With HSE06 with spin–orbit coupling, we obtain for holes in the valence band of CsHS2O6F2 (#15) (remark: The holes are so heavy that they may hop rather than move in bands, which the calculation assumes) a Seebeck coefficient at 300 K (doping 1e+18 per cm³) of 749 μV/K, a Seebeck coefficient at 300 K (doping 1e+19 per cm³) of 550 μV/K, a Seebeck coefficient at 300 K (doping 1e+20 per cm³) of 351 μV/K and a Seebeck coefficient at 300 K (doping 1e+21 per cm³) of 149 μV/K.